DFT results

According to GGA-PBEsol, tetragonal Sc2ZrTiCu8 (I4/mmm, No. 139) has a unit cell volume (24 atoms) of 341.5 Å³ and a volume per atom of 14.23 Å³.